Task: estimate the r2SCAN result for AcTeSe (space group P2₁/c).
Answer: unit cell volume (Z = 4) 380.2 Å³

Q: What does r2SCAN give for Cu₂SiO₃ (space group C2)?
A: The cell volume V is 1886 Å³ and the number of atoms in the cell is 144.

Task: estimate the r²SCAN+U result for TcFeLaSrO₆ (space group P4/mmm).
Answer: unit cell volume (20 atoms) 247.2 Å³

Task: estimate the PET-OMat-S (machine-learned potential) result for Nb₅MoN₆ (space group P6̄2m).
Answer: unit cell volume 129.1 Å³ and number of atoms in the cell 12

Task: estimate the SCAN+rVV10 result for Ga₄MgCa (space group P6/mmm).
Answer: unit cell volume (6 atoms) 116.4 Å³

Task: estimate the r2SCAN result for CuBiSrS₃ (space group Cmcm).
Answer: unit cell volume (24 atoms) 545.0 Å³

Q: What does r2SCAN give for Ga2AlNAs2 (space group Cm)?
A: The volume of the unit cell (12 atoms) is 218.6 Å³ and the volume per atom is 18.22 Å³.

Q: What does PBEsol give for PbSr₄TeSe₄ (space group I4/m)?
A: The volume of the unit cell (Z = 2) is 614.4 Å³.